Calculated properties

Task: estimate the PBE result for GaB3P4 (space group P-43m).
Answer: cell volume V (Z = 1) 110.6 Å³ and volume per atom 13.83 Å³

Q: What does PET-OMat-S (machine-learned potential) give for the titanium vanadium germanide TiVGe (space group I4/mmm)?
A: The cell volume V (Z = 4) is 182.2 Å³ and the volume per atom is 15.18 Å³.

Task: estimate the HISS result for ZrSi2CGe2 (space group Imm2).
Answer: cell volume V 222.7 Å³ and number of formula units Z 2

Q: What does r2SCANh give for CaZnO2 (space group Pnma)?
A: The cell volume V is 189.3 Å³ and the number of formula units Z is 4.

Q: What does SevenNet-l3i5 (machine-learned potential) give for LiCu2SbS4 (space group I-42m)?
A: The cell volume V is 328.5 Å³ and the number of atoms in the cell is 16.

Task: estimate the r2SCAN result for the terbium tantalum oxide TbTaO4 (space group I4_1/a).
Answer: cell volume V 298.8 Å³ and number of formula units Z 4

Q: What does r2SCAN give for the Ca-Zn-Ga compound CaZn2Ga3 (space group P6/mmm)?
A: The cell volume V (Z = 1) is 111.8 Å³ and the volume per atom is 18.63 Å³.

Task: estimate the r2SCAN result for Si8C6O7 (space group P-31m).
Answer: cell volume V 258.5 Å³ and number of formula units Z 1

Q: What does PET-OMat-S (machine-learned potential) give for Al2SbAs (space group R3m)?
A: The cell volume V (hexagonal axes) is 321.8 Å³ and the number of formula units Z is 3.

Q: What does LDA give for the chromium arsenide CrAs2 (space group P-6m2)?
A: The cell volume V is 48.79 Å³ and the number of formula units Z is 1.

Task: estimate the r2SCAN result for the V-Pt-Ga compound VPtGa (space group P6_3/mmc) (remark: not the ground state; doubtful).
Answer: cell volume V 85.99 Å³ and number of atoms in the cell 6

Task: estimate the HSE06 result for Ge5C3 (space group R3m).
Answer: cell volume V (hexagonal axes, Z = 3) 365.3 Å³ and volume per atom 15.22 Å³